Simulation summary

Within r²SCAN+rVV10, Ba3Nb2O7 (#65) is found to have a Ba 5d contribution to N(EF) in states per eV per Ba atom of 0.077, a Nb 4d contribution to N(EF) in states per eV per Nb atom of 1.09 and an O 2p contribution to N(EF) in states per eV per O atom of 0.055.

Ti2NbGe2 (P4/mbm) was studied in DFT-r2SCAN, where its Ti 3d contribution to N(EF) in states per eV per Ti atom equals 0.69, its Nb 4d contribution to N(EF) in states per eV per Nb atom equals 0.60, its Ge 4s contribution to N(EF) in states per eV per Ge atom equals 0.005 and its Ge 4p contribution to N(EF) in states per eV per Ge atom equals 0.10.

Ti10Sn3Sb3 (#189) was studied in DFT-r2SCAN, where its Ti 3d contribution to N(EF) in states per eV per Ti atom equals 0.77, its Sn 5s contribution to N(EF) in states per eV per Sn atom equals 0.004, its Sn 5p contribution to N(EF) in states per eV per Sn atom equals 0.050, its Sb 5s contribution to N(EF) in states per eV per Sb atom equals 0.004 and its Sb 5p contribution to N(EF) in states per eV per Sb atom equals 0.037.

Within DFT-r2SCAN, Mn2CoAl3 (#123) is found to have a Mn 3d contribution to N(EF) in states per eV per Mn atom of 0.54, a Co 3d contribution to N(EF) in states per eV per Co atom of 0.45 and an Al 3p contribution to N(EF) in states per eV per Al atom of 0.16.